First-principles data

At the r2SCAN level, NaAuSe in Pmma shows a static dielectric constant κ of 9.5.
According to r2SCAN+rVV10, PbGe2S4 in Ama2 has a static dielectric constant κ of 25.6.
According to r2SCAN, barium orthotitanate in Cmcm, no. 63 has a static dielectric constant κ of 43.6.
According to RPBE+D3, GaBP2 in P-4m2, no. 115 (remark: doubtful) has a static dielectric constant κ of 11.7.